Computed values

r2SCAN run on Hf4C3O [Cmmm], (110) surface, ending in half a plane of CO over 2 Hf finished: mean of the two principal surface stresses (tension positive) = -0.4 N/m